First-principles data

PBEsol gives Zr3Co2Ga3 [P-62m] a cell volume of 130.2 Å³, a number of atoms in the cell of 8 and a volume per atom of 16.28 Å³.
SevenNet-0 (machine-learned potential) gives Ge (germanium) a volume of the conventional unit cell of 190.2 Å³, a number of atoms in the cell of 8 and a volume per atom of 23.77 Å³.
PET-MAD-S 1.6 (machine-learned potential) predicts that TiNbB2 [P4/mmm] has a unit-cell volume (4 atoms) of 48.09 Å³.
SevenNet-0 (machine-learned potential) gives HfTiO4 (hafnium titanate) [Cmmm] a volume of the unit cell of 140.6 Å³ and a number of atoms in the cell of 12.